At the SevenNet-l3i5 (machine-learned potential) level, Pb5SnS3Te3 (No. 156) shows a unit cell volume (12 atoms) of 367.0 Å³.
According to TM, chalcopyrite CuAlTe2 has a unit cell volume (16 atoms) of 426.7 Å³.